Crystal	Space group	Method	Result
AsBr₅Cl₆	No. 2	r²SCAN+rVV10	electron density of states mass 2.5 m_e; effective density of conduction states at 300 K 9.7e+19 per cm³; distance to the next conduction band 1.07 eV; hole mass 7.7 m_e; hole density of states mass 9.2 m_e; effective density of valence states at 300 K 7e+20 per cm³
TlBiMn₂O₆	No. 146	r²SCAN+U	electron density of states mass 0.77 m_e; effective density of conduction states at 300 K 1.7e+19 per cm³; distance to the next conduction band of its spin 1.36 eV; distance to the conduction bottom of the other spin 0.03 eV; hole mass 0.56 m_e; hole density of states mass 1.7 m_e
RbHg(HF₂)F₄	No. 2	r²SCAN	electron density of states mass 32 m_e; effective density of conduction states at 300 K 4.5e+21 per cm³; distance to the next conduction band 4.72 eV; hole mass 4.8 m_e; hole density of states mass 11 m_e; effective density of valence states at 300 K 9e+20 per cm³
Cu₆PS₅Br	No. 161	r²SCAN	electron density of states mass 0.56 m_e; effective density of conduction states at 300 K 1e+19 per cm³; distance to the next conduction band 0.57 eV; hole mass 1.1 m_e; hole density of states mass 2.0 m_e; effective density of valence states at 300 K 7.3e+19 per cm³
CdRh2O4	Fd-3m	r²SCAN	electron density of states mass 1.9 m_e; effective density of conduction states at 300 K 6.5e+19 per cm³; distance to the next conduction band 0.00 eV; hole mass 3.4 m_e; hole density of states mass 10 m_e; effective density of valence states at 300 K 8.5e+20 per cm³
AcMo(PO₄)₂	No. 147	r²SCAN+U	electron density of states mass 9.0 m_e; effective density of conduction states at 300 K 6.8e+20 per cm³; distance to the next conduction band of its spin 0.04 eV; distance to the conduction bottom of the other spin 0.32 eV; hole mass 4.4 m_e; hole density of states mass 5.7 m_e
AcSnSbO₆	No. 163	r²SCAN	electron density of states mass 0.39 m_e; effective density of conduction states at 300 K 6e+18 per cm³; distance to the next conduction band 1.09 eV; hole mass 3.0 m_e; hole density of states mass 10 m_e; effective density of valence states at 300 K 7.9e+20 per cm³
RbAgCdS₂	No. 67	r²SCAN+rVV10	electron density of states mass 0.40 m_e; effective density of conduction states at 300 K 6.4e+18 per cm³; distance to the next conduction band 0.60 eV; hole mass 1.0 m_e; hole density of states mass 1.1 m_e; effective density of valence states at 300 K 3.1e+19 per cm³
Sr₂MnNbO₆	No. 87	r²SCAN+U	electron density of states mass 0.57 m_e; effective density of conduction states at 300 K 1.1e+19 per cm³; hole mass 0.76 m_e; hole density of states mass 2.9 m_e; effective density of valence states at 300 K 1.3e+20 per cm³
Dy₃CuSnSe₇	No. 173	r²SCAN	electron density of states mass 0.92 m_e; effective density of conduction states at 300 K 2.2e+19 per cm³; distance to the next conduction band 0.45 eV; hole mass 0.98 m_e; hole density of states mass 1.6 m_e; effective density of valence states at 300 K 5.1e+19 per cm³
TlPbPSe₄	No. 33	r²SCAN+rVV10	electron density of states mass 0.41 m_e; effective density of conduction states at 300 K 6.6e+18 per cm³; distance to the next conduction band 0.20 eV; hole mass 0.82 m_e; hole density of states mass 2.1 m_e; effective density of valence states at 300 K 7.8e+19 per cm³
FeZrTaO₆	No. 102	r²SCAN+U	electron density of states mass 9.6 m_e; effective density of conduction states at 300 K 7.5e+20 per cm³; distance to the next conduction band of its spin 0.00 eV; hole mass 2.1 m_e; hole density of states mass 2.1 m_e; effective density of valence states at 300 K 7.4e+19 per cm³